Simulation summary

Task: estimate the PBEsol result for B1 Ga1 P1 Sb1 in #156 (biaxially strained by +4.5% in the (0001) plane).
Answer: bulk modulus K 63 GPa

Task: estimate the MACE-MPA-0 (machine-learned potential) result for Mo1 Nb1 in #129 (m/n superlattice, m = 2, n = 2).
Answer: bulk modulus K 243 GPa